First-principles data

rock-salt RbI by GGA-PBE → calculated band gap 3.94 eV [lab value: band gap = 6.1 eV (rocksalt)]